Simulation summary

formula, space group, theory, "conventional cell volume (hexagonal axes, 12 atoms) [Å³]"
CdZnSe2, "R3m, rhombohedral", SevenNet-l3i5 (machine-learned potential), 320.8